[r2SCAN+U] BaFe₂O₄ (barium iron oxide) (No. 9): net moment per formula unit = 0.00 μB
[r2SCAN+rVV10] Cs₂HgPuCl₆ (cesium mercury plutonium chloride) (No. 59): magnetic moment = 0.00 μB/formula unit
[PBEsol+SOC] intermetallic MnAu₅ (No. 189) (remark: other calculations of this phase find no net moment): total spin moment = 4.30 μB per formula unit
[DFT-LDA] intermetallic Fe₅CoNi (No. 8) (remark: another spin order may be lower): total spin moment per formula unit = 15.07 μB
[DFT (PBEsol)] VNiP (F-43m) (remark: another spin order may be lower): total spin moment per formula unit = 1.75 μB
[r2SCAN+rVV10] La₂AsN (No. 166): total magnetic moment = 0.00 μB per formula unit
[r2SCAN+D4] CuScTe2 (I-42d): total spin moment = 0.00 μB per formula unit
[r2SCAN+D3(BJ)] V3O4Se2 (P3m1) (remark: another spin order may be lower): total spin moment = 3.01 μB per formula unit
[r2SCAN meta-GGA] intermetallic Mn₃FeIr₆ (No. 139) (remark: the magnetic order is undecided): magnetic moment per formula unit = 3.11 μB
[r2SCAN meta-GGA] Pa3Mn2Al3 (C2/m) (remark: the magnetic order is undecided): total spin moment per formula unit = 0.23 μB
[r2SCAN meta-GGA] In₃Mo₈O₈ (indium molybdenum oxide) (No. 176): total magnetic moment per formula unit = 0.00 μB
[PBE+U] CsMgVF₆ (cesium magnesium vanadium fluoride) (No. 74) (remark: other calculations of this phase find no net moment): total magnetic moment per formula unit = 2.00 μB
[r2SCAN meta-GGA] Sr₂Ru₃O₁₀ (strontium ruthenium oxide) (No. 5): magnetic moment per formula unit = 0.00 μB
[r2SCAN+rVV10] PbSn3O8 (C222): magnetic moment = 0.00 μB/formula unit
[r2SCAN+rVV10] Li₂CdSe₂ (lithium cadmium selenide) (No. 115): total magnetic moment per formula unit = 0.00 μB
[DFT (PBE)] MoCoP (molybdenum cobalt phosphide) (No. 62): magnetic moment = 0.00 μB per formula unit
[DFT (PBE)] Y2ScB6 (P6/mmm): total magnetic moment = 0.00 μB/formula unit
[r2SCAN+D3] Cd(OH)₂·H₂O (No. 31): net magnetisation per formula unit = 0.00 μB
[PBE+U] Mn₄V₃PbO₁₂ (manganese vanadium lead oxide) (No. 148) (remark: another spin order may be lower): total magnetic moment per formula unit = 21.0 μB
[HSE06 hybrid DFT] Sc₂MnVO₆ (scandium manganese vanadium oxide) (No. 146) (remark: other calculations of this phase find no net moment): total magnetic moment = 6.0 μB/formula unit
[r2SCAN meta-GGA] Li2Rh2C (P4/mmm): magnetic moment = 0.00 μB/formula unit
[vdW-DF-cx] VMoCl6 (P-31m) (remark: another spin order may be lower): magnetic moment per formula unit = 3.57 μB
[r2SCANh] Ag₂InGaTe₄ (silver indium gallium telluride) (No. 82): net moment = 0.00 μB/formula unit
[r2SCAN meta-GGA] Mg₃AsN (No. 62): magnetic moment per formula unit = 0.00 μB